| Formula | Space group | System | Functional | Surface ionization energy [eV] |
|---|---|---|---|---|
| cubic ZrV₂O₇(100) | Pa3̄ | terminated by O over V, from the bulk band edges | DFT-r2SCAN | 9.2 |
| Ba2BiIrO6 | P-1 | (111) surface, ending in half a plane of Bi over Ba, from the bulk band edges | DFT-HSE06 | 3.8 |